First-principles data

## Y3RhCu2 (P4/mmm)
r2SCAN meta-GGA results
real part ε1 of the complex permittivity for 633 nm light: -3.2
ε″(633 nm): 8.6